PET-OMAD-S (machine-learned potential) run on NaLaLi2Cl6 (R3, no. 146) finished: cell volume V (hexagonal axes, 30 atoms) = 691.9 Å³
r2SCAN+rVV10 run on CsRbGd2Te4 (P-6m2, no. 187) finished: unit cell volume = 307.3 Å³, number of formula units Z = 1
r²SCAN run on Mg6Zr2H (P3m1) finished: unit cell volume = 185.9 Å³, number of formula units Z = 1
GGA-PBEsol run on Zr2NbSb (P4/mmm, no. 123) finished: unit cell volume (Z = 1) = 81.69 Å³, volume per atom = 20.42 Å³
r²SCAN run on Rb2Bi2Si3O12 (P213) finished: cell volume = 1096 Å³, number of atoms in the cell = 76
r²SCAN run on Pt2BiSb3 (R-3, no. 148) finished: volume of the unit cell (hexagonal axes, Z = 6) = 851.4 Å³, volume per atom = 23.65 Å³
r²SCAN run on C15 ScNi2 finished: conventional cell volume = 321.1 Å³, number of atoms in the cell = 24
r²SCAN run on RbBaHgSb (P4/nmm, no. 129) finished: cell volume V (8 atoms) = 314.3 Å³, volume per atom = 39.29 Å³
GGA-PBE run on MoZrCrN3 (P3m1, no. 156) (remark: not the ground state) finished: cell volume = 62.24 Å³, number of atoms in the cell = 6, volume per atom = 10.37 Å³
r²SCAN run on Ag2In2GeS6 (Cc, no. 9) finished: unit cell volume (Z = 4) = 1039 Å³
r2SCAN+rVV10 run on C10H6N2S3 (P21, no. 4) finished: volume of the conventional unit cell (Z = 2) = 493.5 Å³
GGA-PBE run on NaLaPb2O6 (I-42m, no. 121) finished: unit cell volume (Z = 2) = 299.3 Å³, volume per atom = 14.96 Å³